Compound & Symmetry & Method & Remark & Result \\
\hline
triclinic silver dimolybdate & - & DFT-HSE06 & it relaxed far from the starting structure & cell volume (22 atoms) 315.7 Å³ \\
ZrSrN$_{2}$ & R$\bar{3}$m, rhombohedral & DFT-PBEsol & - & unit cell volume (hexagonal axes, Z = 3) 171.4 Å³; volume per atom 14.29 Å³ \\
TiZrV$_{2}$N$_{4}$ & Cmmm, orthorhombic & DFT-r2SCAN & not the ground state; doubtful & volume of the unit cell (16 atoms) 156.8 Å³ \\
SrAs$_{2}$O$_{6}$ & P6$_{3}$/mcm, hexagonal & DFT-r2SCAN & - & unit cell volume 224.3 Å³; number of formula units Z 2 \\
TiSiS$_{4}$ & P$\bar{4}$m2, tetragonal & r2SCAN+rVV10 & - & volume of the unit cell 132.7 Å³; number of formula units Z 1; volume per atom 22.12 Å³ \\
AgTaO3 & R-3c & DFT-r2SCAN & - & unit cell volume (hexagonal axes, Z = 6) 364.6 Å³ \\
SnPbAl$_{2}$Rb$_{2}$ & P4mm, tetragonal & MACE-MPA-0 (machine-learned potential) & - & volume of the unit cell 202.4 Å³; number of formula units Z 1 \\
Al$_{2}$NiIr$_{2}$MnZr$_{2}$ & Fmm2, orthorhombic & MACE-MPA-0 (machine-learned potential) & - & volume of the conventional unit cell 981.0 Å³; number of formula units Z 8 \\